Cr5P4 (No. 87) by r²SCAN -> E_above_hull 92 meV atom⁻¹, cohesive energy 3.87 eV atom⁻¹, Fermi-level density of states 0.52 per eV per atom, Sommerfeld constant without mass enhancement 11.07 mJ/(mol K²), ρ_calc 4.87 g/cc
Mn2FeAl (No. 99) by r²SCAN -> E_above_hull 76 meV atom⁻¹, cohesive energy 3.79 eV atom⁻¹, Fermi-level density of states 0.47 per eV per atom, Sommerfeld constant without mass enhancement 4.40 mJ/(mol K²), ρ_calc 5.96 g/cc